Calculations on AlLa2Ge2 (space group C2/c, monoclinic) with r2SCAN yield a density of states at the Fermi level of 0.49 per eV per atom.